Computed values

Within r2SCAN meta-GGA, orthorhombic CsAgBr<sub>2</sub>(151) (#63) is found to have a surface energy σ of 0.2 J/m^2.
hexagonal KTaTe<sub>2</sub>(10-13) (#194) was studied in r2SCAN+rVV10 (remark: may be polar), where its surface energy σ equals 0.5 J/m^2.
Within r2SCAN meta-GGA, the (11-1) surface plane of monoclinic copper(II) oxysulfate (Cu<sub>2</sub>O(SO<sub>4</sub>)) (#12) (top layer a half-occupied layer of Cu, then O, O, S and CuO<sub>2</sub>) is found to have a surface energy σ of 0.5 J/m^2.
Within r2SCAN meta-GGA, tetragonal CdZnGe<sub>2</sub>As<sub>4</sub>(102) (#82) is found to have a surface energy σ of 0.7 J/m^2.
The (102) surface of SrCaPd (Pnma) was studied in r2SCAN meta-GGA, where its surface energy σ equals 0.6 J/m^2.
Within r2SCAN meta-GGA, the (100) surface of BiNbO4 (Pnna) is found to have a surface energy σ of 0.8 J/m^2.
trigonal ScCuSe<sub>2</sub>(11-20) (#156) (3.9 Å slab) was studied in HISS (remark: doubtful: it includes the strain energy of another functional's geometry), where its surface energy σ equals 0.4 J/m^2.
Within r2SCAN meta-GGA, the (010) surface of GaIrS (Pmn21) (ending in S over Ir) is found to have a surface energy σ of 1.2 J/m^2.
cubic germanium(II) telluride(210) was studied in r2SCAN+rVV10 (remark: perhaps lowered by a distortion), where its surface energy σ equals 0.4 J/m^2.
The (010) surface of Ti₂AuN (Cmcm, no. 63) was studied in r2SCAN meta-GGA, where its surface energy σ equals 1.7 J/m^2.
Within HSE06 hybrid DFT, monoclinic Ag<sub>8</sub>In<sub>3</sub>(110) (#12) (11.2 Å slab) (remark: doubtful: it includes the strain energy of another functional's geometry) is found to have a surface energy σ of 0.9 J/m^2.
Within r2SCAN meta-GGA, cubic FeCo<sub>7</sub>(211) (#229) is found to have a surface energy σ of 2.7 J/m^2.
tetragonal Zr<sub>4</sub>Zn<sub>3</sub>Al(110) (#123) (4.3 Å slab) was studied in optPBE-vdW (remark: doubtful: it includes the strain energy of another functional's geometry), where its surface energy σ equals 1.7 J/m^2.
hexagonal ScFe<sub>6</sub>Ge<sub>6</sub>(10-11) (#191) (3.8 Å slab) was studied in MACE-MPA-0 (machine-learned potential) (remark: not the ground state), where its surface energy σ equals 1.4 J/m^2.
Within r2SCAN meta-GGA, wolframite-type zinc molybdenum oxide(120) is found to have a surface energy σ of 0.7 J/m^2.
Within r2SCAN meta-GGA, monoclinic GaRuO<sub>4</sub>(100) (#13) is found to have a surface energy σ of 1.2 J/m^2.
beta-NaFeO2-type cadmium germanium nitride(010) (top layer N, then CdGe) was studied in r2SCAN meta-GGA, where its surface energy σ equals 1.6 J/m^2.
Within r2SCAN+rVV10, the (001) surface of CsBa3PbBi (Pmc21) (remark: may be polar) is found to have a surface energy σ of 0.5 J/m^2.
Within r2SCAN+rVV10, orthorhombic Na<sub>2</sub>AsTe<sub>2</sub>(010) (#19) is found to have a surface energy σ of 0.3 J/m^2.
Within r2SCAN+rVV10, rocksalt barium monotelluride(100) (top layer BaTe, then BaTe) is found to have a surface energy σ of 0.4 J/m^2.
Within r2SCAN meta-GGA, monoclinic La<sub>6</sub>Ir<sub>3</sub>Pd(20-1) (#11) is found to have a surface energy σ of 0.7 J/m^2.
The (010) surface of Pb2Sn2SeTe3 (C2/m) (11.1 Å film) was studied in r2SCAN meta-GGA, where its surface energy σ equals 0.4 J/m^2.
Within r2SCAN+rVV10, tetragonal HgCdS<sub>2</sub>(001) (#115) (remark: may be polar) is found to have a surface energy σ of 1.6 J/m^2.
Within r2SCAN meta-GGA, the (132) surface of Mg2TiIr3 (Cmmm) is found to have a surface energy σ of 2.3 J/m^2.